Calculated properties

Calculations on Zr<sub>8</sub>Cu<sub>2</sub>FeNi in #89 with DFT-HSE06 yield a unit cell volume (12 atoms) of 225.4 Å³.
With DFT-PBEsol, we obtain for MoGeC<sub>2</sub> in #156 a unit cell volume (8 atoms) of 98.07 Å³.
Calculations on Nb with DFT-PBEsol yield a unit cell volume (2 atoms) of 34.96 Å³ and a volume per atom of 17.48 Å³.
With SevenNet-l3i5 (machine-learned potential), we obtain for CdSiPAs in #9 a unit cell volume (16 atoms) of 372.5 Å³.
Calculations on barium platinate (BaPtO3) in Cmcm with DFT-PBEsol yield a unit cell volume of 269.1 Å³ and a number of atoms in the cell of 20.
With r²SCAN+rVV10, we obtain for ZrIBr in #31 a unit cell volume (Z = 4) of 348.6 Å³ and a volume per atom of 29.05 Å³.
Calculations on Al<sub>6</sub>N<sub>3</sub>As<sub>2</sub>P in #8 with DFT-r2SCAN yield a unit cell volume (Z = 2) of 366.4 Å³.
Calculations on La2Au6Al in P-3m1 with r²SCAN+rVV10+SOC yield a unit cell volume (Z = 1) of 190.0 Å³.